When farringtonite-type Co$_3$O$_8$P$_2$ in #14 is calculated with PBE+U (remark: other calculations of this phase find no net moment), the magnetic moment is 3.00 μB/formula unit.
When infinite-layer CaFeO$_2$ in #123 is calculated with GGA-PBEsol (remark: other calculations of this phase find no net moment), the magnetic moment is 2.78 μB/formula unit.
When the potassium platinum arsenide KPt$_4$As$_2$ in #166 is calculated with r²SCAN, the magnetic moment is 0.00 μB/formula unit.
We ran r²SCAN+rVV10 on AsSc$_2$Te$_3$Y in #11 and found that its magnetic moment is 0.00 μB/formula unit.
We ran r²SCAN on the uranium copper antimonide UCuSb$_2$ in #129 (remark: another spin order may be lower) and found that its magnetic moment is 2.50 μB/formula unit.
When LuV4Cu3O12 in Im-3 is calculated with DFT-LDA, the magnetic moment is 0.00 μB/formula unit.
We ran r²SCAN on the potassium beryllium manganese selenide KBeMnSe$_3$ in #63 and found that its magnetic moment is 0.00 μB/formula unit.
We ran r²SCANh on KSbTe$_2$ in #166 and found that its magnetic moment is 0.00 μB/formula unit.
We ran r²SCAN on O$_4$PtSi in #162 and found that its magnetic moment is 0.00 μB/formula unit.
When Zr2TiO3 in P-62m is calculated with GGA-PBE, the magnetic moment is 0.00 μB/formula unit.
We ran GGA-PBE on intermetallic Ni$_2$FePt in #123 and found that its magnetic moment is 4.69 μB/formula unit.
When intermetallic Mo$_4$CoIr$_3$ in #25 is calculated with r²SCAN, the magnetic moment is 0.00 μB/formula unit.
We ran GGA-PBE on the yttrium scandium fluoride YScF$_6$ in #74 and found that its magnetic moment is 0.00 μB/formula unit.
When the potassium copper niobium sulfide KCu$_2$NbS$_4$ in #40 is calculated with r²SCAN, the magnetic moment is 0.00 μB/formula unit.
When LiGdSiO4 in Pnma is calculated with r²SCAN (remark: the magnetic order is undecided), the magnetic moment is 0.00 μB/formula unit.
When Li2MnN2 in P-3m1 is calculated with r²SCANh (remark: the magnetic order is undecided), the magnetic moment is 0.00 μB/formula unit.